Simulation summary

orthorhombic Li₂Ga₂SiS₆ in No. 43 by r2SCAN+rVV10 -> indirect-gap exciton binding energy corrected for screening by lattice polarization 0.1931 eV, E_b (lowest exciton, electronic + ionic screening) 0.1931 eV, phonon-screened radius of the lowest exciton 5.1 Å, phonon energy at which the cumulative ionic screening reaches 90% of its total 66 meV, relative reduction in binding energy of the lowest exciton (direct or indirect) due to ionic screening 42 %